First-principles data

Calculations on CoAu2InSn [P3m1] with PBE yield a unit cell volume (5 atoms) of 104.8 Å³.
With r2SCAN, we obtain for AgMg8Cd7Te16 [P1] a unit cell volume (Z = 1) of 1098 Å³.
Calculations on Co8ZnCdSi6 [R3] with PET-OMat-S (machine-learned potential) yield a unit cell volume (hexagonal axes) of 561.0 Å³ and a number of formula units Z of 3.
With r2SCAN, we obtain for InSnO2 [C2/m] a unit cell volume of 126.1 Å³ and a number of formula units Z of 2.
With PBEsol, we obtain for MoTaAs3 [C2/m] a unit cell volume of 355.0 Å³ and a number of formula units Z of 4.
With MACE-MPA-0 (machine-learned potential), we obtain for LaPtIn [P-62m] a unit cell volume (9 atoms) of 218.9 Å³ and a volume per atom of 24.32 Å³.
Calculations on LiAgIn2Te4 [Pc] with r2SCAN yield a unit cell volume of 540.8 Å³ and a number of formula units Z of 2.
With r2SCAN, we obtain for WCrIr2 [I4/mmm] a unit cell volume (8 atoms) of 113.4 Å³.
With r2SCAN+D3(BJ), we obtain for Bi2SeTe2 [C2/m] a unit cell volume (10 atoms) of 329.9 Å³.
With SevenNet-l3i5 (machine-learned potential), we obtain for Pb2CdS3 [Immm] a unit cell volume (Z = 2) of 299.3 Å³ and a volume per atom of 24.94 Å³.
Calculations on CaZnGa4 [Cmcm] with r2SCAN yield a unit cell volume of 452.6 Å³ and a number of atoms in the cell of 24.
With r2SCAN, we obtain for CaAg2GeSi [I4mm] a unit cell volume (10 atoms) of 196.9 Å³.